forsterite (Mg2SiO4) [Pnma] by PET-OMat-S (machine-learned potential) → volume of the conventional unit cell (Z = 4) 299.4 Å³
Zn4NiPtLa2 [Amm2, orthorhombic] by DFT (r2SCAN) → volume of the conventional unit cell (16 atoms) 310.0 Å³, volume per atom 19.38 Å³
SnAuPd5Cu [Amm2, orthorhombic] by DFT (r2SCAN) → volume of the conventional unit cell (Z = 2) 247.5 Å³
τ-boride Co20Ti3B6 by DFT (r2SCAN) → volume of the conventional unit cell 1144 Å³, number of atoms in the cell 116
Pt2NaCs3Te6 [C2/m, monoclinic] by r2SCAN+rVV10 → volume of the conventional unit cell 812.6 Å³, number of atoms in the cell 24, volume per atom 33.86 Å³
Sr2RuTaO6 [Fm-3m] by DFT (r2SCAN) → volume of the conventional unit cell (40 atoms) 505.2 Å³
HfSc2MgO6 [R-3, rhombohedral] by r2SCAN-L → volume of the conventional unit cell (hexagonal axes) 360.1 Å³, number of formula units Z 3
ZrSi3C4 [P3m1, trigonal] by DFT (PBEsol) → volume of the conventional unit cell (16 atoms) 187.3 Å³, volume per atom 11.71 Å³
Ga2Al4P5As [P3m1] by GFN1-xTB (tight binding) → volume of the conventional unit cell 261.6 Å³, number of formula units Z 1
NaInO2 [R-3m] by PET-OMAD-S (machine-learned potential) → volume of the conventional unit cell (hexagonal axes) 149.7 Å³, number of formula units Z 3
K3As5O9 [P31m, trigonal] by DFT (r2SCAN) → volume of the conventional unit cell 336.8 Å³, number of atoms in the cell 17
GaMgLa2Se5 [Cmc21, orthorhombic] by r2SCAN+rVV10 → volume of the conventional unit cell (Z = 4) 883.4 Å³
B2 TiRu [Pm-3m, cubic] by DFT (PBEsol) → volume of the conventional unit cell 28.24 Å³, number of atoms in the cell 2
Sn2TiSr2BaO9 [P3m1, trigonal] by hybrid DFT (HSE06) → volume of the conventional unit cell 195.7 Å³, number of atoms in the cell 15
Rb2PBr5 [I4mm, tetragonal] by PET-OMat-S (machine-learned potential) → volume of the conventional unit cell 611.1 Å³, number of formula units Z 2
Rb2AgInBr4 [P2/m] by DFT (r2SCAN) → volume of the conventional unit cell (8 atoms) 282.8 Å³
silver (Ag) [Fm-3m, cubic] by PET-OMat-S (machine-learned potential) → volume of the conventional unit cell 71.45 Å³, number of atoms in the cell 4, volume per atom 17.86 Å³
Al2InTiN4 [Pm, monoclinic] by PET-OMat-S (machine-learned potential) → volume of the conventional unit cell 99.54 Å³, number of atoms in the cell 8
Ga3RuZn2 [R-3m, rhombohedral] by DFT (PBEsol) → volume of the conventional unit cell (hexagonal axes, 18 atoms) 277.6 Å³
W3Nb5C8 [I4/mmm, tetragonal] by PET-OMat-S (machine-learned potential) → volume of the conventional unit cell 353.8 Å³, number of formula units Z 2
tungsten trisulfide (WS3) [P21/m, monoclinic] by r2SCAN+rVV10 → volume of the conventional unit cell 157.4 Å³, number of formula units Z 2
BiSrK [F-43m, cubic] by vdW-DF2 → volume of the conventional unit cell 567.9 Å³, number of formula units Z 4
AuRuNb6 [Pm-3, cubic] by DFT (r2SCAN) → volume of the conventional unit cell (Z = 1) 138.9 Å³, volume per atom 17.36 Å³
Co4Fe5B2 [I41/amd, tetragonal] by DFT (r2SCAN) → volume of the conventional unit cell 450.6 Å³, number of atoms in the cell 44